Pd2CoZr6 (space group P-62m); r2SCAN; bare Drude plasma energy: 2.92 eV; minimum Drude plasma frequency over polarization directions: 2.13 eV; lowest-energy plasmon: 12.29 eV; negative of the ratio of the real to the imaginary part of the permittivity at 633 nm: 0.25; solar absorptance of an opaque sample: 36 %; visible transmittance T_vis at a film thickness of 10 nm: 21 %
Ag3Mg5 (space group I4/mcm); r2SCAN; bare Drude plasma energy: 4.83 eV; minimum Drude plasma frequency over polarization directions: 4.77 eV; lowest-energy plasmon: 9.99 eV; negative of the ratio of the real to the imaginary part of the permittivity at 633 nm: 1.7; solar absorptance of an opaque sample: 18 %; visible transmittance T_vis at a film thickness of 10 nm: 20 %
Cu2OSe (space group Cmcm); r2SCAN; bare Drude plasma energy: 3.52 eV; minimum Drude plasma frequency over polarization directions: 2.45 eV; lowest-energy plasmon: 3.49 eV; width of the transparent window on the high-energy side of the plasmon: 0.00 eV; negative of the ratio of the real to the imaginary part of the permittivity at 633 nm: 0.43; solar absorptance of an opaque sample: 45 %
Mo5VSi2 (space group P-4m2); r2SCAN; bare Drude plasma energy: 5.10 eV; minimum Drude plasma frequency over polarization directions: 4.97 eV; lowest-energy plasmon: 21.96 eV; solar absorptance of an opaque sample: 38 %; visible transmittance T_vis at a film thickness of 10 nm: 12 %; energy width ΔE of the hyperbolic window: 0.00 eV